Crystal & Theory & Remark & Gravimetric density [g/cm^3] & Young's modulus E [GPa] & Average CN & Bond length (mean) [Å] & Formation energy E$_{f}$ [eV/atom] \\
\hline
amorphous Ge$_{13}$Si$_{20}$Sb$_{25}$Se$_{42}$ & r2SCAN+rVV10 & a learned potential made the glass & 4.378 & 22.046 & 2.940 & 2.501 & -0.145 \\